Simulation summary

With DFT-r2SCAN, we obtain for AlGa4Ag in C2/c a unit-cell volume of 427.7 Å³ and a number of formula units Z of 4.